Simulation summary

Ca5Pd2Pt (I4/mcm) by r2SCAN -> ρλ along the worst axis 35.9 ×10⁻¹⁶ Ω m²
Sr2Rh2Ga3 (C2/m) by r2SCAN -> ρλ along the worst axis 32.4 ×10⁻¹⁶ Ω m²
Pd3PtSi4 (Pm) by r2SCAN -> ρλ along the worst axis 18.5 ×10⁻¹⁶ Ω m²
Sr3Al4 (Immm) by r2SCAN -> ρλ along the worst axis 48.5 ×10⁻¹⁶ Ω m²
LiMgTl (P6_3/mmc) by r2SCAN -> ρλ along the worst axis 12.5 ×10⁻¹⁶ Ω m²
Mg6PtZn (I4/mmm) by r2SCAN -> ρλ along the worst axis 15.9 ×10⁻¹⁶ Ω m²
ThIr2Ge2 (P4/nmm) by r2SCAN -> ρλ along the worst axis 46.7 ×10⁻¹⁶ Ω m²
Y2Rh5ZnGe2 (P4/mbm) by r2SCAN -> ρλ along the worst axis 83.0 ×10⁻¹⁶ Ω m²
La3Zn2Si2 (Immm) by r2SCAN -> ρλ along the worst axis 195 ×10⁻¹⁶ Ω m²
GdPdIn2 (Cmcm) by r2SCAN -> ρλ along the worst axis 22.6 ×10⁻¹⁶ Ω m², current spin polarization -22 %
YPd2P2 (P4/nmm) by r2SCAN -> ρλ along the worst axis 48.3 ×10⁻¹⁶ Ω m²
Zr2MoZn (P4/mmm) by r2SCAN -> ρλ along the worst axis 12.5 ×10⁻¹⁶ Ω m²
V6CrFe2 (P-3m1) by r2SCAN -> ρλ along the worst axis 12.0 ×10⁻¹⁶ Ω m², current spin polarization -23 %
Hf4CuAu (P4/mmm) by r2SCAN -> ρλ along the worst axis 39.4 ×10⁻¹⁶ Ω m²
YHf2Cu4Si4 (Immm) by r2SCAN -> ρλ along the worst axis 25.8 ×10⁻¹⁶ Ω m²
Ir2In3 (Immm) by r2SCAN -> ρλ along the worst axis 18.8 ×10⁻¹⁶ Ω m²